NaMnAs2O7 (#5) / r²SCAN+U / C46: -18.8 GPa
NaHgPaCl6 (#163) / r²SCAN+rVV10 / formation energy: -1.85 eV per atom
Cs2TeOF4 (Cmcm), electrons / r²SCAN + SOC / Seebeck coefficient at 600 K and a carrier concentration of 1e+18 cm⁻³: -758 uV/K / Seebeck coefficient at 600 K and a carrier concentration of 1e+19 cm⁻³: -560 uV/K / Seebeck coefficient at 600 K and a carrier concentration of 1e+20 cm⁻³: -362 uV/K / Seebeck coefficient at 600 K and a carrier concentration of 1e+21 cm⁻³: -165 uV/K
B2 TiBe, holes / r²SCAN + SOC (remark: The undoped crystal's own electrons and holes change the coefficient by 10 μV/K or more up to 10²¹ per cm³ at 300 K, up to 10²¹ at 600 K and up to 10²¹ at 900 K, and the second set's often at heavier doping and lower temperature too. Those values hang on the overlap, and on giving electrons and holes the same relaxation time. HSE06 gives these bands no gap) / Seebeck coefficient at 900 K and a carrier concentration of 1e+18 cm⁻³: 19 uV/K / Seebeck coefficient at 900 K and a carrier concentration of 1e+19 cm⁻³: 19 uV/K / Seebeck coefficient at 900 K and a carrier concentration of 1e+20 cm⁻³: 20 uV/K / Seebeck coefficient at 900 K and a carrier concentration of 1e+21 cm⁻³: 31 uV/K
Sc2InAl2 (Cmmm) / DFT-r2SCAN / C44: 53.8 GPa / C55: 82.7 GPa / C66: 66.1 GPa
ZrPdAl (#74) / DFT-PBEsol / formation energy: -0.75 eV per atom
BaSnS3 (#62), substitutional La impurity at the Ba site, under the most favorable growth conditions for the defect / r²SCAN+rVV10 with HSE06 band edges (remark: further charges may be stable) / charge-state +1 formation energy (E_F at the VB maximum): -1.18 eV
MgVO3 (#63) / PBEsol+U (remark: without LO-TO splitting) / ω_max(Γ): 980 cm^-1
LaInTe2 (Amm2), at 300 K / r²SCAN+rVV10 / phonon frequency at which cumulative κ_lat reaches 50% of the total: 52 cm^-1 / phonon frequency at which cumulative κ_lat reaches 90% of the total: 101 cm^-1
paracostibite (cobalt antimony sulfide) / DFT-r2SCAN / m*_h,∥c: 0.85 m_e / m_h* along a: 1.6 m_e / m_h* along b: 3.8 m_e
FrKNaBi (P-3m1) / r²SCAN+rVV10 / conduction-band effective mass: 0.10 m_e
rhodium ditelluride (#12) / r²SCAN, for the best-conducting or the mean polarisation (remark: above a zero of ε1 at 0.69 eV that is too damped to count) / lowest plasmon energy (best-conducting or mean polarization): 18.82 eV
Ba6IrAu2 (Pnnm) / DFT-r2SCAN / mean atomic volume: 46.9 Å³/atom
VCo2Ni (#166) / DFT-r2SCAN / wavenumber shift per unit pressure of the highest-lying mode: 3.3 cm-1/GPa / Grüneisen constant of the highest-frequency vibration: 2.08 / smallest Gruneisen parameter of phonon modes at 50 cm-1 and above: 1.38 / B_0: 202 GPa
CsLuSe2 (R-3m), at 600 K / r²SCAN+rVV10 / a-axis lattice thermal conductivity: 1.5 W m⁻¹ K⁻¹ / κ_L along b: 1.5 W m⁻¹ K⁻¹ / κ_lat (c axis): 1.1 W m⁻¹ K⁻¹
CaAsP (#6), at a temperature of 600 K / DFT-r2SCAN / phonon frequency at which cumulative κ_lat reaches 50% of the total: 60 cm^-1 / phonon frequency at which cumulative κ_lat reaches 90% of the total: 144 cm^-1
ThRuHg (Cmcm) / DFT-r2SCAN / hyperbolic bandwidth: 0.00 eV / mean imaginary dielectric constant ε₂ due to interband transitions at wavelengths of 800 to 2500 nm: 53
Y2Cu3Ga5 (P-4m2) / DFT-r2SCAN / PDOS(E_F) of yttrium 4d orbitals per eV per atom of Y: 0.58 / PDOS(E_F) of copper 3d orbitals per eV per atom of Cu: 0.11 / PDOS(E_F) of gallium 4s orbitals per eV per atom of Ga: 0.032 / PDOS(E_F) of gallium 4p orbitals per eV per atom of Ga: 0.25
Cs2Li2CdHgSe4 (#21) / PET-OMAD-S (machine-learned potential) / incompressibility: 23 GPa
InAl4Sb5 (#119), -2.4% biaxial (001) strain at constant perpendicular cell length / TASK / computed E_g: 1.78 eV
Ba2MnNbO6 (#62) / r²SCAN+U / electron effective mass m_n* (density of states): 3.0 m_e / effective density of states in the conduction band at 300 K: 1.3e+20 per cm³ / gap to the next-higher conduction band in the same spin channel: 0.00 eV / hole eff. mass: 1.2 m_e / hole DOS effective mass: 1.3 m_e / effective valence band density of states (300 K): 3.6e+19 per cm³
C12H12O4 (#4) / r²SCAN+rVV10 / computed smallest direct gap: 2.08 eV
MoFe2B4 (#71) / WC / magnetization M: 0.19 μ_B/atom
Fm-3m Rh(100) on P63/mmc CuS(0001) / r²SCAN+rVV10 / work of separation per unit area: 2.97 J/m² / minimum distance across the interface d_min: 2.25 Å / work function of Rh minus that of CuS: 1.39 eV
Hf2ZrNi4Bi4 (#121), conduction electrons / HSE06 + SOC / largest ratio of power factor to scattering time at 300 K with a thermopower of at least 100 μV/K in magnitude: 10 ×10¹⁰ W/(m K² s) / largest ratio of power factor to scattering time at 600 K with a thermopower of at least 100 μV/K in magnitude: 34 ×10¹⁰ W/(m K² s)
AgCd2GaO4 (#121), holes / r²SCAN + SOC (remark: The undoped crystal's own electrons and holes change the coefficient by 10 μV/K or more up to 10²⁰ per cm³ at 300 K, up to 10²¹ at 600 K and up to 10²¹ at 900 K, and the second set's often at heavier doping and lower temperature too. Those values, of which some even have their sign reversed, hang on the overlap, and on giving electrons and holes the same relaxation time. r2SCAN can close a real gap. HSE06 gives these bands a gap of 1.07 eV) / Seebeck coefficient at 900 K and a carrier concentration of 1e+18 cm⁻³: -65 uV/K / Seebeck coefficient at 900 K and a carrier concentration of 1e+19 cm⁻³: -63 uV/K / Seebeck coefficient at 900 K and a carrier concentration of 1e+20 cm⁻³: -36 uV/K / Seebeck coefficient at 900 K and a carrier concentration of 1e+21 cm⁻³: 143 uV/K
ferric phosphate (#5) / DFT-PBEsol / unit-cell edge length a: 7.325 Å / length of lattice vector b: 7.672 Å / lattice parameter c: 5.180 Å
MnCoSb (#225) / DFT-r2SCAN / density of states at the Fermi level with spin-orbit coupling: 0.33 per eV per atom
cadmium sulphide (#186) / DFT-r2SCAN (remark: doubtful: two programs disagree under PBEsol) / density ρ: 4.724 g cm⁻³; vs lab value: CdS (greenockite, P63mc): density 4.8 g/cm³ (specific gravity of mineral)
Y2Ru5GeSi2 (#127) / DFT-r2SCAN / imaginary part of the interband dielectric function at 3 eV: 18 / imaginary part of the interband dielectric function at 5 eV: 12
Hf3Zn3N (#227), substitutional Co impurity at the Zn site (12-fold site), 1-in-12 replacement / AM05 (remark: doubtful: it includes the strain energy of another functional's geometry) / substitution energy E_sub: -0.07 eV
NbFeNiIr (Pmmm) / DFT-r2SCAN / C44: 146 GPa / C55: 150 GPa / C66: 170 GPa